chalcopyrite cadmium silicon arsenide (I-42d), Co substitutional on Cd, at the chemical potential limit most favorable to the defect by r2SCAN with HSE06 band edges → formation energy with Fermi level at valence band top (charge +1) 1.59 eV, formation energy with Fermi level at valence band top (charge 0) 1.25 eV, formation energy with Fermi level at valence band top (charge -1) 2.22 eV, formation energy with Fermi level at valence band top (charge -2) 4.31 eV
zinc-blende InP (F-43m), interstitial Cu, in the growth that favours it most by r2SCAN+rVV10 with HSE06 band edges → formation energy with Fermi level at valence band top (charge +1) 0.32 eV, formation energy with Fermi level at valence band top (charge 0) 1.72 eV
MgSnAsP (I212121), Sn vacancy, in the growth that favours it most by r2SCAN+rVV10 with HSE06 band edges (remark: further charges may be stable) → formation energy with Fermi level at valence band top (charge +2) 1.52 eV, formation energy with Fermi level at valence band top (charge +1) 1.74 eV, formation energy with Fermi level at valence band top (charge 0) 2.09 eV, formation energy with Fermi level at valence band top (charge -1) 3.98 eV, formation energy with Fermi level at valence band top (charge -2) 5.70 eV, formation energy with Fermi level at valence band top (charge -3) 7.92 eV
Zn3Mo2O9 (P21/m), N on O's site, site 2e at 0.34 0.25 0.74, in the growth that favours it most by r2SCAN with HSE06 band edges → formation energy with Fermi level at valence band top (charge +2) 1.32 eV, formation energy with Fermi level at valence band top (charge 0) 3.51 eV, formation energy with Fermi level at valence band top (charge -1) 5.14 eV
mullite-type Al4Bi2O9, N substitutional on O, Wyckoff site 4g, x = 0.14, y = 0.07, z = 0, growth conditions minimizing the defect's E_form by r2SCAN with HSE06 band edges (remark: further charges may be stable) → formation energy with Fermi level at valence band top (charge +3) 2.87 eV, formation energy with Fermi level at valence band top (charge +2) 2.51 eV, formation energy with Fermi level at valence band top (charge +1) 3.20 eV, formation energy with Fermi level at valence band top (charge 0) 3.86 eV, formation energy with Fermi level at valence band top (charge -1) 5.58 eV
BaTiO3 (Amm2), interstitial Ti, in the growth that favours it most by r2SCAN with HSE06 band edges (remark: further charges may be stable; By its imaginary polar vibration the perfect crystal would distort at 0 K, and these numbers are for the undistorted form) → formation energy with Fermi level at valence band top (charge +4) -7.87 eV, formation energy with Fermi level at valence band top (charge +3) -5.51 eV
stannite copper cadmium germanium selenide, Sb substitutional on Ge, at the chemical potential limit most favorable to the defect by r2SCAN with HSE06 band edges → formation energy with Fermi level at valence band top (charge +1) 0.51 eV, formation energy with Fermi level at valence band top (charge 0) 1.22 eV, formation energy with Fermi level at valence band top (charge -1) 2.33 eV
monoclinic Zn3CaO4 (Cm), La substitutional on Ca, at the chemical potential limit most favorable to the defect by r2SCAN with HSE06 band edges (remark: further charges may be stable) → formation energy with Fermi level at valence band top (charge +1) -2.23 eV
tetragonal MgAgAsO4 (I-4), Sr substitutional on Ag, at the chemical potentials of the host's decomposition phases by r2SCAN with HSE06 band edges (remark: further charges may be stable) → formation energy with Fermi level at valence band top (charge +1) -0.57 eV
monoclinic TaLaBa2O6 (P21/c), La vacancy defect, at the chemical potential limit most favorable to the defect by r2SCAN with HSE06 band edges (remark: further charges may be stable) → formation energy with Fermi level at valence band top (charge +3) 0.24 eV, formation energy with Fermi level at valence band top (charge +2) 1.34 eV, formation energy with Fermi level at valence band top (charge +1) 2.70 eV, formation energy with Fermi level at valence band top (charge 0) 3.97 eV, formation energy with Fermi level at valence band top (charge -1) 5.85 eV, formation energy with Fermi level at valence band top (charge -3) 7.80 eV
calcium ferrite-type strontium indate, antisite Sr on the In sublattice, 4c site at fractional coordinates (0.07, 0.25, 0.39), growth optimized for forming this defect by r2SCAN with HSE06 band edges → formation energy with Fermi level at valence band top (charge +1) 1.50 eV, formation energy with Fermi level at valence band top (charge 0) 1.65 eV, formation energy with Fermi level at valence band top (charge -1) 2.77 eV
cubic zinc telluride, Ta in an interstitial position, at the chemical potential limit most favorable to the defect by r2SCAN+rVV10 with HSE06 band edges → formation energy with Fermi level at valence band top (charge +4) 2.80 eV, formation energy with Fermi level at valence band top (charge +3) 1.99 eV, formation energy with Fermi level at valence band top (charge +2) 1.86 eV, formation energy with Fermi level at valence band top (charge +1) 3.12 eV, formation energy with Fermi level at valence band top (charge 0) 4.87 eV, formation energy with Fermi level at valence band top (charge -1) 7.09 eV
Zn2Si2SbAs3 (C2), Sb on As's site, site 4c at 0.25 0.27 0.74, in the growth that favours it most by r2SCAN with HSE06 band edges → formation energy with Fermi level at valence band top (charge 0) 0.20 eV
trigonal Cu2Mg2Sr3As4 (P-3m1), Al substitutional on Mg, at the chemical potential limit most favorable to the defect by r2SCAN with HSE06 band edges → formation energy with Fermi level at valence band top (charge +1) 0.06 eV, formation energy with Fermi level at valence band top (charge 0) 1.02 eV, formation energy with Fermi level at valence band top (charge -1) 2.38 eV
hexagonal Ni3Cs2S4 (P63/mmc), H in an interstitial position, at the chemical potential limit most favorable to the defect by r2SCAN+rVV10 with HSE06 band edges → formation energy with Fermi level at valence band top (charge 0) 1.59 eV, formation energy with Fermi level at valence band top (charge -1) 3.61 eV
tetragonal ZnMgS2 (P-4m2), N substitutional on S, at the chemical potential limit most favorable to the defect by r2SCAN with HSE06 band edges → formation energy with Fermi level at valence band top (charge +2) 2.19 eV, formation energy with Fermi level at valence band top (charge 0) 2.78 eV, formation energy with Fermi level at valence band top (charge -1) 3.71 eV
tetragonal BeCd4Se5 (I-4), N substitutional on Se, Wyckoff site 8g, x = 0.09, y = 0.82, z = 0.78, growth conditions minimizing the defect's E_form by r2SCAN+rVV10 with HSE06 band edges (remark: further charges may be stable) → formation energy with Fermi level at valence band top (charge +1) 3.79 eV, formation energy with Fermi level at valence band top (charge -1) 4.06 eV
SrVO2(SeO3)F (Pbca), O on F's site, in the growth that favours it most by r2SCAN with HSE06 band edges → formation energy with Fermi level at valence band top (charge +1) -0.44 eV, formation energy with Fermi level at valence band top (charge -1) 3.37 eV
IrP2 (P21/c), Ir vacancy, in the growth that favours it most by r2SCAN with HSE06 band edges (remark: further charges may be stable) → formation energy with Fermi level at valence band top (charge 0) 4.86 eV, formation energy with Fermi level at valence band top (charge -1) 5.73 eV, formation energy with Fermi level at valence band top (charge -2) 7.22 eV, formation energy with Fermi level at valence band top (charge -3) 8.97 eV
orthorhombic Ba2GeS4 (Pnma), Al substitutional on Ge, at the chemical potential limit most favorable to the defect by r2SCAN+rVV10 with HSE06 band edges (remark: The perfect crystal gains by a distortion that a defect or a carrier set off in another calculation, so it is probably unstable at 0 K, and these numbers are for the undistorted form) → formation energy with Fermi level at valence band top (charge +1) -0.07 eV, formation energy with Fermi level at valence band top (charge 0) 0.61 eV, formation energy with Fermi level at valence band top (charge -1) 1.54 eV
Ag2InGaS4 (I-4), F on S's site, in the growth that favours it most by r2SCAN with HSE06 band edges → formation energy with Fermi level at valence band top (charge +1) 0.04 eV, formation energy with Fermi level at valence band top (charge -1) 2.96 eV
orthorhombic Sc2SeS2 (Immm), F substitutional on Se, at the chemical potential limit most favorable to the defect by r2SCAN with HSE06 band edges → formation energy with Fermi level at valence band top (charge +1) -0.38 eV, formation energy with Fermi level at valence band top (charge 0) 1.72 eV
scheelite-type KTcO4 (I41/a), Ba on K's site, in the growth that favours it most by r2SCAN with HSE06 band edges (remark: further charges may be stable; Its formation energy is below zero at every Fermi level, so either the crystal takes up this defect in bulk, or a competing phase that would limit it isn't listed) → formation energy with Fermi level at valence band top (charge +1) -3.80 eV
alpha-Ga4GeO8, Ga interstitial, at the chemical potential limit most favorable to the defect by r2SCAN with HSE06 band edges (remark: further charges may be stable) → formation energy with Fermi level at valence band top (charge +3) -5.93 eV, formation energy with Fermi level at valence band top (charge +2) -2.86 eV, formation energy with Fermi level at valence band top (charge +1) -0.11 eV
Ba2ZnO3 (C2/c), Cl on O's site, site 8f at 0.18 0.33 0.87, in the growth that favours it most by r2SCAN with HSE06 band edges (remark: further charges may be stable) → formation energy with Fermi level at valence band top (charge -1) 7.06 eV
orthorhombic Hf2CuLaN4 (Cmcm), Ho substitutional on La, at the chemical potentials of the host's decomposition phases by r2SCAN with HSE06 band edges → formation energy with Fermi level at valence band top (charge 0) 1.06 eV
tetragonal digallium pentatelluride (Ga2Te5) (I4/m), As substitutional on Te, 8h site at (0.19, 0.33, 0), under the most favorable growth conditions for the defect by r2SCAN+rVV10 with HSE06 band edges → formation energy with Fermi level at valence band top (charge 0) 1.20 eV, formation energy with Fermi level at valence band top (charge -1) 1.21 eV
moganite (silicon dioxide), Cu in an interstitial position, at the chemical potential limit most favorable to the defect by r2SCAN with HSE06 band edges → formation energy with Fermi level at valence band top (charge +2) -3.03 eV, formation energy with Fermi level at valence band top (charge +1) -1.56 eV, formation energy with Fermi level at valence band top (charge 0) 4.69 eV, formation energy with Fermi level at valence band top (charge -1) 10.85 eV
tetragonal Al2CuAgTe4 (I-42m), Te interstitial, at the chemical potential limit most favorable to the defect by r2SCAN+rVV10 with HSE06 band edges → formation energy with Fermi level at valence band top (charge +2) 1.99 eV, formation energy with Fermi level at valence band top (charge +1) 1.78 eV, formation energy with Fermi level at valence band top (charge 0) 2.23 eV, formation energy with Fermi level at valence band top (charge -1) 3.84 eV, formation energy with Fermi level at valence band top (charge -2) 5.31 eV
tetragonal Zn3MgSe4 (I-42m), Al substitutional on Mg, at the chemical potential limit most favorable to the defect by r2SCAN with HSE06 band edges → formation energy with Fermi level at valence band top (charge +1) -1.74 eV, formation energy with Fermi level at valence band top (charge 0) 0.91 eV
rhombohedral SiAsTe3 (R-3), H in an interstitial position, at the chemical potential limit most favorable to the defect by r2SCAN+rVV10 with HSE06 band edges → formation energy with Fermi level at valence band top (charge +1) 1.24 eV, formation energy with Fermi level at valence band top (charge -1) 1.67 eV
half-Heusler TaCoSn (F-43m), Sn vacancy, in the growth that favours it most by r2SCAN with HSE06 band edges → formation energy with Fermi level at valence band top (charge +2) 3.52 eV